Calculated properties

When a C dopant on an O site in orthorhombic silver aluminum oxide (site 4a at 0.12 0.17 0.44) is calculated with DD-RSH-CAM, the transition level above valence band (+2/+1) is 0.36 eV, the transition level below conduction band (+2/+1) is 3.54 eV, the transition level above valence band (+1/0) is 2.11 eV, the transition level below conduction band (+1/0) is 1.79 eV, the transition level above valence band (0/-1) is 2.86 eV and the transition level below conduction band (0/-1) is 1.03 eV.

When In3AsSe3 (Cm) is calculated with r²SCAN+rVV10, the isochoric specific heat at 298 K is 0.254 J/(g K).